Calculated properties

tungsten diselenide (WSe₂) (P6₃/mmc) by PBEsol, with HSE06's band energies → acoustic-phonon contribution to the hole resistivity, to the nearest 5% 55 %, hole transport relaxation time τ_h 250 fs, mobility of holes in the c direction for tetragonal, trigonal or hexagonal symmetry 380 cm²/Vs, μ_h (best axis, full matrix elements) 800 cm²/Vs, magnitude of the thermoelectric power α for hole doping of 10¹⁸ cm⁻³ within that model 390 μV K⁻¹, density of states effective mass m*_d of holes from HSE06 bands 0.66 mₑ
ordered In₀.₅Al₀.₅P (P4̄m2) by PBEsol, with HSE06's band energies → acoustic-phonon contribution to the hole resistivity, to the nearest 5% 15 %, hole transport relaxation time τ_h 66 fs, mobility of holes in the c direction for tetragonal, trigonal or hexagonal symmetry 220 cm²/Vs, μ_h (best axis, full matrix elements) 220 cm²/Vs, magnitude of the thermoelectric power α for hole doping of 10¹⁸ cm⁻³ within that model 420 μV K⁻¹, density of states effective mass m*_d of holes from HSE06 bands 0.59 mₑ